Formula  Space group  System  Functional  Remark  Result
SrCa5P3At3  #8  -  DFT-r2SCAN  -  lattice constant a 7.575 Å; lattice constant b 13.12 Å; lattice constant c 8.082 Å; density 4.399 g/cm³; mean distance to the nearest neighbour 3.015 Å; β of the conventional cell 108.2 °
Li6O2(O2)  #12  -  DFT-r2SCAN  -  formation energy -1.78 eV per atom
FeCo3Ge  Cmcm  (010) surface, 14.1 Å film  HSE03  doubtful  work function 4.03 eV
Ta2NbW2Si4  C2/m  -  PBEsol+DMFT  -  largest lasting moment of a d shell in the paramagnet 0.074 μB; largest instantaneous moment of a d shell 1.698 μB; mass enhancement of the quasiparticles 1.017
ZrSe2  #166  2D slab, 3-layer-thick film  r2SCAN+D3(BJ)-ATM  -  cleavage energy 0.27 J/m²
Ba(NO2)2·H2O  #170  -  DFT-r2SCAN  -  field gradient Vzz (Ba) -4.08 ×10²¹ V/m²; field gradient's asymmetry (Ba) 0.98; quadrupole coupling size (Ba) 23.3 MHz; highest NQR line (Ba) 13.4 MHz
YMg3Ag4  #123  -  DFT-r2SCAN  -  mean Bader basin volume (Y) 16.0 Å³; mean Bader basin volume (Mg) 6.8 Å³; mean Bader basin volume (Ag) 30.4 Å³
cubic Mg2Ge(110) slab  -  terminated by Mg2Ge over Mg2Ge  DFT-r2SCAN  -  outer atoms move out from slab middle (Mg) -0.10 Å; outer atoms move out from slab middle (Ge) 0.04 Å
Mg3RhGa3  #12  -  DFT-r2SCAN  -  shear modulus 24.4 GPa; Young's modulus 64.6 GPa; Poisson ratio 0.32; density 5.01 g/cm³; hydrostatic bulk modulus 53.7 GPa; universal anisotropy index 3.3
Ti4GaC2Se(11-20) slab  #187  4.7 Å thick layer  DFT-HSE06  -  calculated band gap 0.00 eV
erniggliite (Tl2SnAs2S6)  -  valence-band holes  r2SCAN + spin-orbit coupling  The undoped crystal's own electrons and holes change the coefficient by 10 μV/K or more up to 10¹⁸ per cm³ at 900 K, and the second set's often at heavier doping and lower temperature too. Those values hang on the gap, and on giving electrons and holes the same relaxation time. r2SCAN usually makes a gap too narrow. HSE06 gives these bands a gap of 1.64 eV  highest power factor over relaxation time (300 K) 23 ×10¹⁰ W/(m K² s); highest power factor over relaxation time (600 K) 49 ×10¹⁰ W/(m K² s); highest power factor over relaxation time (900 K) 62 ×10¹⁰ W/(m K² s)
ZnMnO3  Cmcm  -  DFT-PBEsol  -  largest spin moment on one atom 2.503 μB
W3Au on amorphous Al2O3  -  -  DFT-r2SCAN  a learned potential made the glass; this method failed a lab check: effective work function on HfO₂  effective work function 4.464 eV
P-6m2 GaSe(0001) on Fm-3m Na2Te(111)  -  -  r2SCAN+rVV10  -  work of separation 0.205 J/m²; shortest distance across 3.08 Å; interface dipole 0.235 eV
NaSr2TeO6  #14  -  DFT-r2SCAN  -  formation energy -2.12 eV per atom
Na4Ni7(PO4)6  Cm  -  r2SCAN+U  -  elastic constant (C46) -2.3 GPa
Sr2RhAg2  #12  -  DFT-r2SCAN  -  interband ε2 (3 eV) 8.7; interband ε2 (5 eV) 2.8
CoPdF6  #148  at T = 600 K  r2SCAN+U  -  median free path (heat carriers) 14 nm; median speed (heat carriers) 3.2 km/s; median lifetime (heat carriers) 4.3 ps
ordoñezite (ZnSb2O6)  -  -  DFT-r2SCAN  -  elastic constant (C11) 252 GPa; elastic constant (C12) 162 GPa; elastic constant (C13) 139 GPa; elastic constant (C33) 413 GPa; elastic constant (C44) 93.8 GPa; elastic constant (C66) 187 GPa
Ba2Zr3S8  #12  -  r2SCAN+rVV10  -  nearest neighbours (Zr–S) 2.50 Å; nearest neighbours (Ba–S) 3.06 Å
Rh2O3  Pbcn  (100) surface, ending in O over Rh  DFT-r2SCAN  -  calculated gap at face 0.81 eV
AgCuGeSe3  #9  -  DFT-r2SCAN  -  bulk modulus 59 GPa
BaHgSn  #194  -  DFT-r2SCAN  -  states at Fermi level with spin-orbit coupling 0.08 per eV per atom
MgC2  P42/mnm  +0.5% biaxial strain in the (001) plane  DFT (LDA)  -  lowest optical phonon at the zone centre (negative if imaginary) -108.4 cm⁻¹; mean electronic relative permittivity 4.331; long-wavelength refractive index (mean over directions) 2.081; birefringence (extraordinary less ordinary index) -0.166